We ran DFT (r2SCAN) on InS (space group R3m, #160) and found that its theoretical gap slope with log volume is 6.43 eV and its theoretical least direct gap slope with log volume is 4.80 eV.